Within r2SCAN+rVV10, Cr6InSi [Pm-3] (-2% biaxial strain in the (001) plane) is found to have a density of states within about 0.2 eV of the Fermi energy of 0.581 states/eV per atom.